Computed values

We ran DFT-r2SCAN on In6PSb4As [C2] and found that its unit cell volume is 774.4 Å³ and its number of atoms in the cell is 24.

We ran DFT-PBEsol on SrThBr₆ [R-3] and found that its volume of the unit cell (hexagonal axes, Z = 3) is 877.8 Å³.

When B1 magnesium sulfide is calculated with DFT-PBE, the conventional cell volume is 143.0 Å³ and the number of atoms in the cell is 8.

When trigonal tellurium is calculated with DFT-PBE, the cell volume V (3 atoms) is 103.9 Å³.

We ran DFT (LDA) on CdPb₄SeTe₄ [Imm2] and found that its conventional cell volume is 621.7 Å³ and its number of formula units Z is 2.

When Mg3BeGe4P8 [C2] is calculated with DFT (LDA), the unit-cell volume is 651.5 Å³, the number of atoms in the cell is 32 and the volume per atom is 20.36 Å³.

We ran DFT-r2SCAN on Mg₇O₆(OH)₂ [P-3m1] and found that its unit cell volume (Z = 1) is 150.4 Å³ and its volume per atom is 8.850 Å³.

When RbFeF₆ [R-3m] is calculated with MACE-MPA-0 (machine-learned potential) (remark: doubtful: it relaxed to a cell whose proportions differ from the given one's by over 8%), the unit cell volume (hexagonal axes, 24 atoms) is 448.1 Å³.

When LiHf₂N₃ [P-3m1] is calculated with DFT-PBEsol, the conventional cell volume is 68.47 Å³ and the number of formula units Z is 1.

We ran EAM (force field) on NiTi₂ [Fm-3m] and found that its unit cell volume (Z = 4) is 214.0 Å³ and its volume per atom is 17.83 Å³.

When LaB₆ (lanthanum hexaboride) [Pm-3m] is calculated with revPBE, the volume of the conventional unit cell is 72.80 Å³ and the number of atoms in the cell is 7.

We ran DFT-PBEsol on Y4CoRhPd [P2/m] and found that its cell volume is 302.5 Å³, its number of formula units Z is 2 and its volume per atom is 21.60 Å³.